barium metavanadate (BaV2O6) [P-31m], mobile holes (h⁺) by HSE06 with spin–orbit coupling => maximum power factor per unit relaxation time (PF/τ) for Seebeck magnitudes ≥ 100 μV/K at room temperature 4.1 ×10¹⁰ W/(m K² s)
K4HI2Cl [P2/m] by r2SCAN+rVV10 => hole effective mass along the b axis 3.7 m_e, hole effective mass at 3° from the c axis 22 m_e
SrCaO2 [P4/mmm] by r2SCAN shifted to the HSE06 gap => direct absorption onset at α = 1 μm⁻¹ 5.01 eV, calculated offset of the absorption onset above the band gap 0.07 eV, direct absorption onset at α = 10 μm⁻¹ 5.56 eV, α_dir(589 nm) 0.00 per μm, maximum theoretical PV efficiency for a 0.5-micrometer-thick absorber (direct absorption only) 0.0 %
NaCuZr2F11 [P-1] by r²SCAN => root-mean-square displacement of Na along one axis at 0 K 0.075 angstrom, root-mean-square displacement of Cu along one axis at 0 K 0.043 angstrom, root-mean-square displacement of Zr along one axis at 0 K 0.036 angstrom, root-mean-square displacement of F along one axis at 0 K 0.072 angstrom
titanium aluminum tin nitride Ti4AlSnN2 [P-6m2] by r²SCAN => total DOS at the Fermi energy calculated with SOC 0.46 per eV per atom
LiMgAlMo3O12 [P-1], (100) surface by r²SCAN => VBM depth below vacuum 7.62 eV
MnGa2 [P4/mmm], double counting: fixed, bands: r2scan, kelvin: 600 by r2SCAN+DMFT at 600 K with a fixed double counting => magnetic-ion PDOS normalized to the total DOS at the poorer DMFT gap edge (0 when the gap is absent or determined by a wide band) 0.00 %, mean persistent Mn moment (DMFT) 2.53 μB
aluminum fluoride (AlF3) [Cmmm] by r²SCAN => stiffness coefficient c11 94.4 GPa, stiffness coefficient c12 79.3 GPa, stiffness coefficient c13 20.7 GPa, stiffness coefficient c22 230 GPa, stiffness coefficient c23 35.0 GPa, stiffness coefficient c33 304 GPa